{"formula": "Ca3Cu2Sn3", "sg": "#63", "xc": "r2SCAN", "wavelength of the dip in reflectivity [nm]": 410, "reflectivity at the bottom of the spectral dip [%]": 45}
{"formula": "Hf2TiZn", "sg": "#123", "xc": "r2SCAN", "wavelength of the dip in reflectivity [nm]": 720, "reflectivity at the bottom of the spectral dip [%]": 46}
{"formula": "FeCoIrAl", "sg": "F-43m", "xc": "r2SCAN", "wavelength of the dip in reflectivity [nm]": 420, "reflectivity at the bottom of the spectral dip [%]": 49}
{"formula": "MgZrSb", "sg": "#139", "xc": "r2SCAN", "wavelength of the dip in reflectivity [nm]": 610, "reflectivity at the bottom of the spectral dip [%]": 32}
{"formula": "Cu6ScO8", "sg": "Fm-3m", "xc": "r2SCAN", "wavelength of the dip in reflectivity [nm]": 650, "reflectivity at the bottom of the spectral dip [%]": 18}
{"formula": "Ta2Pt9Zn", "sg": "#123", "xc": "r2SCAN", "wavelength of the dip in reflectivity [nm]": 620, "reflectivity at the bottom of the spectral dip [%]": 57}
{"formula": "Ca2NiPd2", "sg": "#71", "xc": "r2SCAN", "wavelength of the dip in reflectivity [nm]": 500, "reflectivity at the bottom of the spectral dip [%]": 48}
{"formula": "SrLa5Ag6", "sg": "Cmmm", "xc": "r2SCAN", "wavelength of the dip in reflectivity [nm]": 620, "reflectivity at the bottom of the spectral dip [%]": 47}